DFT results

Within EAM (force field), ordered Mo0.5W2.5Ta (Pm, No. 6) is found to have a conventional cell volume (8 atoms) of 130.4 Å³.
Within PET-OMat-S (machine-learned potential), HfAg4Zn (F-43m) is found to have a conventional cell volume of 448.3 Å³ and a number of atoms in the cell of 24.
Within r2SCAN meta-GGA, antiperovskite INa3O is found to have a conventional cell volume of 101.6 Å³ and a number of atoms in the cell of 5.
LaIr (P63/mmc) was studied in r2SCAN meta-GGA, where its conventional cell volume equals 100.3 Å³, its number of formula units Z equals 2 and its volume per atom equals 25.08 Å³.
Cs2AgSb (Cmcm) was studied in HSE06 hybrid DFT, where its conventional cell volume (Z = 4) equals 691.5 Å³ and its volume per atom equals 43.22 Å³.
HfO2 (P42/nmc) was studied in DFT (PBEsol), where its conventional cell volume equals 65.54 Å³ and its number of formula units Z equals 2.
Pd was studied in EAM (force field), where its conventional cell volume equals 58.88 Å³, its number of atoms in the cell equals 4 and its volume per atom equals 14.72 Å³.
Au3Mg2Zn5 (Cmc21, No. 36) was studied in r2SCAN meta-GGA, where its conventional cell volume equals 673.2 Å³ and its number of formula units Z equals 4.